We ran r²SCAN+rVV10 on the interface between Pd (111) and Nb2O5 (110) and found that its equilibrium interfacial distance d_0 is 2.00 Å.
When the interface between Ce (111) and Sr-terminated SrHfO3 (101) is calculated with r²SCAN+rVV10, the equilibrium interfacial distance d_0 is 2.87 Å.
When the interface between Ir (001) and La2O3 (0001) is calculated with r²SCAN+rVV10, the equilibrium interfacial distance d_0 is 1.95 Å.
When the interface between Ru (0001) and AlF3 (01−12) is calculated with r²SCAN+rVV10, the equilibrium interfacial distance d_0 is 2.09 Å.
We ran r²SCAN+rVV10 on the interface between Ni (001) and PbWO4 (101) and found that its equilibrium interfacial distance d_0 is 1.94 Å.
We ran r²SCAN+rVV10 on the interface between Ir (001) and α-cristobalite-structured SiO2 (001) and found that its equilibrium interfacial distance d_0 is 1.57 Å.
When Ag(001) on ZnF2(100) (rutile structure) is calculated with r²SCAN+rVV10, the equilibrium interfacial distance d_0 is 2.18 Å.
We ran r²SCAN+rVV10 on the interface between Cu (001) and rutile-structured TiO2 (101) and found that its equilibrium interfacial distance d_0 is 1.73 Å.
We ran r²SCAN+rVV10 on Ni(111) on CaF2(110) (fluorite structure) and found that its equilibrium interfacial distance d_0 is 2.28 Å.
When the interface between Co (0001) and Ti-terminated Ti2AlC (0001) is calculated with r²SCAN+rVV10, the equilibrium interfacial distance d_0 is 2.17 Å.
We ran r²SCAN+rVV10 on the interface between Au (001) and tetragonal zirconia-structured HfO2 (101) and found that its equilibrium interfacial distance d_0 is 2.06 Å.
When Pt(001) on ZrO2(101) (tetragonal zirconia structure) is calculated with r²SCAN+rVV10, the equilibrium interfacial distance d_0 is 1.66 Å.
We ran r²SCAN+rVV10 on Pd(111) on Zr-ended CaZrO3(010) (orthorhombic perovskite structure) and found that its equilibrium interfacial distance d_0 is 2.07 Å.
When Pt(111) on Ta3N5(110) (pseudobrookite structure) is calculated with r²SCAN+rVV10, the equilibrium interfacial distance d_0 is 1.90 Å.
When Re(0001) on CaTiO3(100) (orthorhombic perovskite structure) is calculated with r²SCAN+rVV10, the equilibrium interfacial distance d_0 is 1.42 Å.
When the interface between W (110) and TiC (110) is calculated with r²SCAN+rVV10, the equilibrium interfacial distance d_0 is 1.49 Å.